First-principles data

Crystal & Space group & System & Theory & Remark & Result & measured \\
\hline
Ga₂CuPt₄Y & P4/mmm & - & PET-OMAD-S (machine-learned potential) & - & softest optical mode frequency at q = 0 (negative if unstable) 47.16 cm-1 & - \\
Pd₃SrBa₇ & Cm & - & r2SCAN+rVV10 & - & avg. Bader vol. (Ba) 50.0 Å3; avg. Bader vol. (Sr) 40.4 Å3; avg. Bader vol. (Pd) 43.9 Å3 & - \\
Rh₃CuCa₂O₈ & Cm & - & r²SCAN & - & net spin moment 0.00 Bohr magnetons per atom & - \\
TmTlSe₂(101̄7) slab & R3̄m & terminated by a half-occupied layer of Tl, with Se beneath & r2SCAN+rVV10 & 4f levels left out & tensile surface stress τ averaged over in-plane directions 0.2 N/m & - \\
NpLi₂Cs₂S₄ & C2/m & - & r2SCAN+rVV10 & - & B/G ratio 1.75; longitudinal sound velocity v_L 3.74 km s⁻¹; transverse acoustic velocity 2.13 km s⁻¹; average speed of sound 2.37 km s⁻¹; Debye temp. 239 K; minimal lattice thermal conductivity (k_min) 0.51 W m⁻¹ K⁻¹ & - \\
MgCdSSe & Pm & (010) surface, 14.6 Å film & mBEEF & - & surface electron affinity 3.82 eV & - \\
ordered In₀.₅Ga₃.₅Sn & Cmmm & - & r²SCAN & - & unscreened plasma energy of the conduction electrons 6.94 eV; lowest of the three principal unscreened plasma energies 6.67 eV; energy of the lowest plasmon mode 13.14 eV; plasmonic FOM (−Re ε/Im ε) at 633 nm 1.4; opaque-surface solar absorptance α_sol 17 %; visible transmittance T_vis at a film thickness of 10 nm 12 % & - \\
Ru2HfSi & Fm-3m & neutral Ru vacancy, Ru-rich & r²SCAN & - & formation energy before geometry optimization 1.73 eV; change in net magnetic moment 0.0 μ_B & - \\
GaSr₃N₃ & P6₃/m & nitrogen on the gallium site (N_Ga) & HSE & further charges may be stable & (0/2+) CTL above the VBM 1.34 eV; (0/2+) CTL below the CBM 0.09 eV & - \\
CrB2 & R-3m & - & HSE & - & calculated band-gap energy 0.00 eV & CrB2 (P6/mmm): band gap 0 eV (a metal, no gap) \\
AgNaAs₂O₆ & C2/c & - & r²SCAN & - & atomic volume 13.7 Å^3/atom & - \\
In3GaTeSe2S & Cm & - & SevenNet-0+D3(BJ) (machine-learned potential) & - & ΔH_f -0.45 eV per atom & - \\
ScRh8 & I4/mmm & - & r²SCAN & - & V_zz at the Sc nucleus 0.23 ×10²¹ V/m²; EFG asymmetry parameter η at the Sc site 0.00; magnitude of e²qQ/h at the Sc site 1.23 MHz; highest Sc NQR frequency 0.263 MHz & - \\
AuCdCsS₂(010) slab & Cmme & terminated by a half-occupied layer of Cs, with S beneath & r2SCAN+rVV10 & - & tensile surface stress τ averaged over in-plane directions -0.1 N/m & - \\
Ir₃Sr₃Si₂ & Pnma & - & r²SCAN & - & strontium 4d density of states at the Fermi energy per eV per strontium atom 0.27; iridium 5d density of states at the Fermi energy per eV per iridium atom 0.42; silicon 3p density of states at the Fermi energy per eV per silicon atom 0.38 & - \\
Cu₂PmBS₄ & P3₁21 & - & r²SCAN & - & atomic volume 17.3 Å^3/atom & - \\
ZnInGaO4 & R3m & - & strained cells' levels (r2SCAN, without spin-orbit coupling) & - & hole deformation potential Ξ_h 1.9 eV & - \\
corundum (alumina) & - & lanthanum incorporated on the aluminum sublattice (La_Al), in the growth that favours it most & r2SCAN with HSE06 band edges & - & defect formation energy at the valence band maximum (q = +1) 3.45 eV; defect formation energy at the valence band maximum (q = 0) 4.95 eV & - \\
plutonium ditelluride(001) slab & P4/nmm & 8.7 Å film & r²SCAN & doubtful: it includes the strain energy of another functional's geometry & E_surf 0.32 J m⁻² & - \\
ordered Mg₀.₁₂₅Cd₀.₈₇₅Te & F4̄3m & Teᵢ diffusion, path: the easiest & r2SCAN+rVV10 on a learned potential's paths & - & E_m 0.26 eV & - \\
LiBrF4 & I-4 & - & r²SCAN & - & atomic volume 15.1 Å^3/atom & - \\
GeC & P-6m2 & -3% biaxial strain in the (0001) plane & PBEsol on HSE06 bands + SOC & - & mean mobility of electrons over crystal directions at 300 K 894.4 cm²/(V s); electron mobility μ_n (avg. in strained plane, T = 300 K) 767.3 cm²/(V s); μ_n (300 K, normal to strain plane) 1149 cm²/(V s); hole mobility at 300 K averaged over x, y and z 257.9 cm²/(V s); μ_h (strain-plane average, 300 K) 384.4 cm²/(V s); μ_p normal to the strained plane at 300 K 4.890 cm²/(V s) & - \\
Sn₃S₂Te & P3̄m1 & - & r²SCAN & - & ΔH_f -0.34 eV per atom & - \\
ordered Hg₀.₂₅Cd₀.₇₅S₀.₂₅Te₀.₇₅ & R3m & - & r²SCAN & - & softest optical mode frequency at q = 0 (negative if unstable) 19.13 cm-1 & - \\